Simulation summary

Ni6GeO8 (space group Fm-3m, no. 225) was studied in r2SCAN+U+rVV10, where its unit-cell volume equals 576.0 Å³ and its number of formula units Z equals 4.